Computed values

ZnFe(PO4)2 in P21/m / r2SCAN+U / calculated whole band gap of the insulating spin: 2.60 eV
vanadium fluoride V3F10 in Pmma / r2SCAN+U / calculated whole band gap of the insulating spin: 5.05 eV